First-principles data

[r2SCAN] SrHf4(PO4)6 (R-3), at 300 K: volumetric heat capacity at constant volume = 1.88 MJ/(m³ K)